Calculated properties

[optB88-vdW+SOC] Ta3Mn2Fe [P4/mmm]: near-Fermi-level density of states (DOS, window half-width ≈ 0.2 eV) = 0.574 states/eV per atom, largest on-site spin moment = 0.807 μ_B, maximum absolute local orbital moment = 0.031 μ_B
[HISS] NaCl-type InAs, under uniaxial strain of -1.5% in the [110] direction: near-Fermi-level density of states (DOS, window half-width ≈ 0.2 eV) = 0.446 states/eV per atom, Fermi velocity averaged over the Fermi surface = 9.007 10⁵ m/s, elastic strain energy = 1.331 meV per atom, longitudinal stress in uniaxial tension (+) or compression (−) = -1.339 GPa
[DFT-LDA] IrGa2 intermetallic [Immm, No. 71]: near-Fermi-level density of states (DOS, window half-width ≈ 0.2 eV) = 0.251 states/eV per atom, Fermi velocity averaged over the Fermi surface = 6.802 10⁵ m/s
[DFT (PBEsol)] ruthenium aluminum silicide Ru4Al3Si [Pmmm, No. 47]: near-Fermi-level density of states (DOS, window half-width ≈ 0.2 eV) = 0.663 states/eV per atom, polycrystalline shear modulus in the Voigt-Reuss-Hill approximation = 123.1 GPa, modulus of elasticity (Hill average) = 314.1 GPa, ν_VRH = 0.275, isotropic aggregate V_P = 6.936 km/s, speed of sound (shear waves, polycrystal) = 3.862 km/s